Calculated properties

PBEsol+DMFT predicts that the (110) surface of tetragonal WPd3Cu2 (space group P4/mmm) (5.9 Å thick) has an electronic heat capacity coefficient γ of 7.938 mJ/(mol K²). r2SCAN+rVV10 gives monoclinic ordered Hf0.5Zr0.5Se0.5S2.5 (space group Pm) a vibrational entropy (50 K) of 10.0 J/(mol K), a vibrational entropy (100 K) of 34.0 J/(mol K), a vibrational entropy (200 K) of 79.6 J/(mol K), a vibrational entropy (298 K) of 113.6 J/(mol K), a vibrational entropy (600 K) of 179.2 J/(mol K) and a vibrational entropy (1000 K) of 229.2 J/(mol K).